We ran r²SCAN on RuSi31B16P16 (C2) and found that its net moment per formula unit is 0.00 μB. We ran r²SCAN on Sc2Cr3O12 (P-3) (remark: the magnetic order is undecided) and found that its net moment per formula unit is 0.66 μB.